Simulation summary

According to PET-OMat-S (machine-learned potential), In4GaBAs6 in C222 has a cell volume V (24 atoms) of 612.8 Å³ and a volume per atom of 25.54 Å³.
At the TM level, Li₂MgCl₄ in Cmmm shows a cell volume V (Z = 2) of 260.6 Å³.
According to DFT (r2SCAN), NbRh in Pmma has a cell volume V of 62.99 Å³ and a number of atoms in the cell of 4.
At the DFT (r2SCAN) level, CsRb₃KBaMg₈Ga₈(NO)F₄₈·2H₂O in P1 shows a cell volume V (Z = 1) of 1080 Å³.
At the optB88-vdW level, Na₆ZnGe₂ in C2/m shows a cell volume V of 449.2 Å³ and a number of atoms in the cell of 18.
According to DFT (PBEsol), LaYO3 in R-3 has a cell volume V (hexagonal axes) of 470.2 Å³, a number of atoms in the cell of 30 and a volume per atom of 15.67 Å³.
According to DFT-LDA, Pd₇Hg in Fm3̄m has a cell volume V (32 atoms) of 471.1 Å³.
At the PET-OMat-S (machine-learned potential) level, In5P4Sb in I-4 shows a cell volume V of 564.1 Å³, a number of formula units Z of 2 and a volume per atom of 28.20 Å³.
At the DFT-LDA level, Cd6HfO8 in Fm-3m shows a cell volume V of 798.7 Å³ and a number of atoms in the cell of 60.
According to DFT (PBEsol), AgCuO in Cmme has a cell volume V of 175.7 Å³, a number of atoms in the cell of 12 and a volume per atom of 14.64 Å³.
According to DFT-LDA, In₃AlN₃As in Pm has a cell volume V (8 atoms) of 131.7 Å³ and a volume per atom of 16.46 Å³.
According to AM05, Hf₂Cr₃Mn in R3̄m has a cell volume V (hexagonal axes, Z = 3) of 251.9 Å³.
At the DFT (r2SCAN) level, RbKAu5 in R-3m shows a cell volume V (hexagonal axes) of 1161 Å³, a number of formula units Z of 6 and a volume per atom of 27.65 Å³.
According to revPBE, L12 PtNi₃ in Pm3̄m has a cell volume V (4 atoms) of 49.69 Å³.
At the r2SCAN+rVV10 level, Y3AuS in Pnma shows a cell volume V (Z = 4) of 496.6 Å³ and a volume per atom of 24.83 Å³.
According to DFT (r2SCAN), LiLaNd₃AlO₈ in Amm2 has a cell volume V (28 atoms) of 347.8 Å³.
At the DFT (r2SCAN) level, Ag₂ZnSiS₄ in I4̄ shows a cell volume V (Z = 2) of 332.4 Å³ and a volume per atom of 20.77 Å³.
According to DFT-LDA, AgZn in P4/mmm has a cell volume V (2 atoms) of 29.04 Å³.
At the vdW-DF3-opt2 level, ZrMoNi₂Si₄ in P4mm shows a cell volume V (Z = 1) of 112.4 Å³.
According to hybrid DFT (HSE06), niobium disilicide in Cmcm has a cell volume V (12 atoms) of 177.8 Å³ and a volume per atom of 14.82 Å³.
At the GFN1-xTB (tight binding) level, Nb₃WS₄Se₄ in Cm shows a cell volume V of 417.6 Å³, a number of formula units Z of 2 and a volume per atom of 17.40 Å³.
According to DFT (r2SCAN), LaSc2S4 in Pnma has a cell volume V (28 atoms) of 593.9 Å³.
At the DFT (r2SCAN) level, Co₂O(PO₄) in I4₁/amd shows a cell volume V of 343.0 Å³ and a number of formula units Z of 4.
According to DFT (r2SCAN), ZnCd₃TeSe₃ in R3m has a cell volume V (hexagonal axes) of 689.6 Å³, a number of formula units Z of 3 and a volume per atom of 28.73 Å³.
At the r2SCAN+rVV10 level, Am₂Se₂S in Cmcm shows a cell volume V (20 atoms) of 512.4 Å³.
According to PET-MAD-S 1.6+D3(BJ) (machine-learned potential), In₅Ga₃Te₄Se₄ in Cm has a cell volume V of 940.0 Å³ and a number of formula units Z of 2.
At the r2SCAN+rVV10 level, KMgAs in P4/nmm shows a cell volume V (6 atoms) of 158.0 Å³.
According to DFT (r2SCAN), NaY2NbO6 in P21/c has a cell volume V of 254.0 Å³ and a number of formula units Z of 2.
According to DFT (r2SCAN), platinum diarsenide in Pa3̄ has a cell volume V (Z = 4) of 217.0 Å³.
According to DFT (PBE), SiSn in Pm3̄m has a cell volume V of 42.92 Å³ and a number of formula units Z of 1.
At the DFT (PBEsol) level, VSc in Pm3̄m (remark: not the ground state) shows a cell volume V (Z = 1) of 37.42 Å³.
According to DFT (r2SCAN), Cu₄AgSn in F4̄3m has a cell volume V (Z = 4) of 340.3 Å³.